W$_{5}$Nb$_{3}$ (No. 25) | N12 | cell volume: 133.4 Å³ | number of formula units Z: 1 | volume per atom: 16.67 Å³
Nb$_{2}$Se$_{5}$ (No. 139) | PBE | cell volume: 569.1 Å³ | number of formula units Z: 2
Bi$_{6}$NbO$_{12}$ (No. 148) | r2SCAN | cell volume (hexagonal axes, 57 atoms): 869.2 Å³
Al$_{3}$InN$_{4}$ (No. 156) | PBE | cell volume (8 atoms): 95.27 Å³
TaMgCaN$_{3}$ (No. 11) | HSE06 | cell volume (Z = 2): 142.9 Å³
Na2AgAs (Pnma) | r2SCAN+rVV10 | cell volume: 361.3 Å³ | number of formula units Z: 4
SrBi2Se6 (P-31m) | PBEsol | cell volume (9 atoms): 277.2 Å³
sodium yttrium fluoride (No. 166) | SCAN | cell volume (hexagonal axes, 18 atoms): 243.1 Å³
InIr$_{7}$ (No. 225) | PBEsol | cell volume (32 atoms): 466.2 Å³ | volume per atom: 14.57 Å³
wurtzite-derived zinc antimony nitride (No. 36) | r2SCAN | cell volume (Z = 4): 309.8 Å³
CrFeMgO$_{4}$ (No. 74) | PBE | cell volume (28 atoms): 293.4 Å³ | volume per atom: 10.48 Å³
RhCr$_{2}$B$_{2}$ (No. 58) | PBE | cell volume: 193.0 Å³ | number of formula units Z: 4